strontium silver niobium oxide SrAgNbO4 in Cccm
functional: DFT-r2SCAN
unit cell volume: 853.4 Å³
number of atoms in the cell: 56